- HfTiN2 (space group R3m): PET-OMAD-S (machine-learned potential) unit-cell volume (hexagonal axes) 157.0 Å³, number of formula units Z 3
- Ga5AlN6 (space group R3): PET-OMat-S (machine-learned potential) unit cell volume (hexagonal axes, 36 atoms) 416.2 Å³
- ThAl4C4 (space group P-3m1): r2SCAN meta-GGA unit cell volume 236.7 Å³, number of formula units Z 2
- Cs3AsSe4 (space group Pnma): HSE06+D3 cell volume V (Z = 4) 1158 Å³
- MoIrCu4 (space group F-43m): mBEEF unit cell volume 289.3 Å³, number of atoms in the cell 24, volume per atom 12.05 Å³
- NaPuGe2Br8 (space group P-1): r2SCAN+U cell volume (12 atoms) 397.3 Å³
- MnMoCS (space group P-6m2): MACE-MPA-0 (machine-learned potential) conventional cell volume 96.64 Å³, number of formula units Z 2
- Tc4Os3Al (space group C2/m): r2SCAN meta-GGA volume of the conventional unit cell (160 atoms) 2238 Å³, volume per atom 13.99 Å³
- CrW2CN2 (space group Amm2): DFT (PBEsol) volume of the unit cell 113.8 Å³, number of formula units Z 2, volume per atom 9.484 Å³
- CsLi2TaSi4O12 (space group C2): r2SCAN meta-GGA cell volume 505.2 Å³, number of atoms in the cell 40
- CsZr2As2 (space group I4/mmm): PET-OMAD-S (machine-learned potential) volume of the unit cell 304.2 Å³, number of atoms in the cell 10
- TiMoIrO9 (space group P4mm): r2SCAN meta-GGA unit-cell volume (Z = 1) 165.6 Å³
- Lu12Zr11PO41N (space group Cm): r2SCAN meta-GGA conventional cell volume (Z = 2) 2038 Å³, volume per atom 15.44 Å³
- TaNbCN (space group P3m1): DFT (PBEsol) cell volume V (Z = 1) 43.78 Å³, volume per atom 10.94 Å³
- CuNiRu2O6 (space group C2/m): r2SCAN+U unit-cell volume 230.2 Å³, number of formula units Z 2, volume per atom 11.51 Å³
- Ti2RhCu (space group P4mm): PET-OMat-S (machine-learned potential) cell volume V 58.83 Å³, number of atoms in the cell 4
- Ba2Hg (space group I4/mmm): vdW-DF3-opt2 cell volume V 259.0 Å³, number of atoms in the cell 6
- yttrium borate (YBO3) (space group Pm-3m): DFT (PBEsol) volume of the conventional unit cell (Z = 1) 40.87 Å³
- LaBiTiAlO6 (space group R3): DFT (PBEsol) unit cell volume (hexagonal axes) 343.3 Å³, number of atoms in the cell 30
- Y2SnAs (space group R-3m): r2SCAN+rVV10 cell volume V (hexagonal axes) 321.2 Å³, number of atoms in the cell 12
- LaLuP2 (space group P4/mmm): DFT (PBEsol) unit-cell volume (4 atoms) 94.61 Å³, volume per atom 23.65 Å³
- Cd2ZnS2Se (space group P3m1): Stillinger-Weber (force field) volume of the conventional unit cell 143.0 Å³, number of formula units Z 1
- TlCuHfSe3 (space group Cmcm): HSE06 hybrid DFT unit cell volume (24 atoms) 579.8 Å³
- Ti4Fe2Si5 (space group Ibam): r2SCAN meta-GGA unit cell volume 600.6 Å³, number of atoms in the cell 44